Formula & Method & Remark & Result \\
\hline
cubic ZrO$_{2}$ (111) on a rhombohedral KTbS$_{2}$ (0001) substrate & r2SCAN+rVV10 & - & work of separation (WoS) 0.217 J m⁻²; minimum atom–atom distance between film and substrate 2.84 angstrom; interfacial dipole 1.24 eV \\
orthorhombic AlInN$_{2}$ (010) [wurtzite (10-10)] on an orthorhombic ZnGeN$_{2}$ (100) substrate & r2SCAN+rVV10 & - & work of separation (WoS) 3.87 J m⁻²; minimum atom–atom distance between film and substrate 1.91 angstrom; interfacial dipole -0.846 eV \\
Pm-3m VRh3(100) on Cmce Ba2PdF6(100) & r2SCAN+rVV10 & this method failed a lab check: work of separation & work of separation (WoS) 1.55 J m⁻² \\
tetragonal BiOI (001) on a tetragonal BaTe$_{3}$ (001) substrate & r2SCAN+rVV10 & - & work of separation (WoS) 0.179 J m⁻²; minimum atom–atom distance between film and substrate 3.86 angstrom; interfacial dipole 0.0169 eV \\
F-43m BeTe(110) on Pm-3m BaSnO3(110), fit 4 & r2SCAN+rVV10 & - & work of separation (WoS) 1.12 J m⁻²; minimum atom–atom distance between film and substrate 1.49 angstrom; interfacial dipole 0.222 eV \\
Fm-3m PbS(110) on F-43m BeSe(110) & r2SCAN+rVV10 & - & work of separation (WoS) 0.36 J m⁻²; minimum atom–atom distance between film and substrate 2.10 angstrom; interfacial dipole -1.23 eV \\
orthorhombic GeSe (001) on a cubic Si (110) substrate, lattice match 2 & r2SCAN+rVV10 & - & work of separation (WoS) 1.36 J m⁻²; minimum atom–atom distance between film and substrate 2.34 angstrom; interfacial dipole -0.684 eV \\
hcp Tl (0001) on a hexagonal AlN (0001)A substrate & r2SCAN+rVV10 & this method failed a lab check: work of separation & work of separation (WoS) 1.13 J m⁻² \\
hexagonal Tc (0001) on a cubic HfN (100) substrate & r2SCAN+rVV10 & - & work of separation (WoS) 3.36 J m⁻²; minimum atom–atom distance between film and substrate 2.18 angstrom; Φ(film) − Φ(substrate) 2.69 eV \\
tetragonal MoO$_{2}$ (101) on a hexagonal WC (11$\bar{2}$0) substrate & r2SCAN+rVV10 & - & work of separation (WoS) 3.87 J m⁻²; minimum atom–atom distance between film and substrate 1.94 angstrom \\
rhombohedral NaTlO$_{2}$ (10$\bar{1}$4) on a cubic Si (111) substrate & r2SCAN+rVV10 & - & work of separation (WoS) 3.49 J m⁻²; minimum atom–atom distance between film and substrate 1.60 angstrom; interfacial dipole -1.19 eV \\
rock-salt NdSb (100) on a hexagonal AlN (10$\bar{1}$0) substrate & r2SCAN+rVV10 & this method failed a lab check: work of separation & work of separation (WoS) 0.972 J m⁻² \\
cubic SrF$_{2}$ (110) on a cubic PbSe (100) substrate & r2SCAN+rVV10 & - & work of separation (WoS) 0.356 J m⁻²; minimum atom–atom distance between film and substrate 2.76 angstrom; interfacial dipole -0.859 eV \\
P4/mmm NbIr(101) on P63/mmc InGaO3(0001) & r2SCAN+rVV10 & this method failed a lab check: work of separation & work of separation (WoS) 2.99 J m⁻² \\
cuprite Cu$_{2}$O (111) on a trigonal HfS$_{2}$ (0001) substrate & r2SCAN+rVV10 & - & work of separation (WoS) 0.72 J m⁻²; minimum atom–atom distance between film and substrate 2.23 angstrom; interfacial dipole -0.39 eV \\
Fm-3m Ag(110) on Fm-3m PbF2(111), fit 2 & r2SCAN+rVV10 & this method failed a lab check: work of separation & work of separation (WoS) 0.563 J m⁻² \\
cubic SnTe (110) on a cubic Y$_{2}$O$_{3}$ (110) substrate & r2SCAN+rVV10 & - & work of separation (WoS) 0.81 J m⁻²; minimum atom–atom distance between film and substrate 2.10 angstrom; interfacial dipole 2.10 eV \\
bilayer of CoI$_{2}$ & r2SCAN+rVV10 & - & reversible work of separation per unit interface area 0.219 J m⁻²; shear stiffness K$_{s}$ 9.38 GPa/nm; interlayer gap d$_{gap}$ (nucleus to nucleus) 3.54 angstrom \\
tetragonal TiAl (101) on a hexagonal Pd$_{2}$Si (11$\bar{2}$1) substrate & r2SCAN+rVV10 & - & work of separation (WoS) 3.61 J m⁻²; minimum atom–atom distance between film and substrate 2.47 angstrom; Φ(film) − Φ(substrate) -0.62 eV \\
triclinic Te$_{3}$SeO$_{8}$ (001) on a monoclinic Y$_{2}$SiO$_{5}$ (20$\bar{1}$) substrate & r2SCAN+rVV10 & - & work of separation (WoS) 0.79 J m⁻²; minimum atom–atom distance between film and substrate 2.16 angstrom; interfacial dipole -0.16 eV \\
cubic ZnS (110) on a monoclinic ZrSe$_{3}$ (001) substrate & r2SCAN+rVV10 & - & work of separation (WoS) 0.337 J m⁻²; minimum atom–atom distance between film and substrate 3.02 angstrom; interfacial dipole 0.746 eV \\
cubic NaCl (100) on a mullite-type Bi$_{2}$Al$_{4}$O$_{9}$ (001) substrate & r2SCAN+rVV10 & - & work of separation (WoS) 0.372 J m⁻²; minimum atom–atom distance between film and substrate 2.38 angstrom; interfacial dipole 0.168 eV \\
fcc Pb (111) on a hexagonal Sc$_{2}$O$_{2}$S (0001) substrate & r2SCAN+rVV10 & this method failed a lab check: work of separation & work of separation (WoS) 0.432 J m⁻² \\
bcc Ta (100) on a c-BN (110) substrate & r2SCAN+rVV10 & this method failed a lab check: work of separation & work of separation (WoS) 2.59 J m⁻² \\